DFT results

Calculations on MgMnF₄ (space group C2/c) with DFT-r2SCAN yield a cell volume (Z = 4) of 273.3 Å³ and a volume per atom of 11.39 Å³. Calculations on LaBi2O4F (space group P4/mmm) with DFT-r2SCAN yield a volume of the unit cell (Z = 1) of 133.0 Å³ and a volume per atom of 16.62 Å³.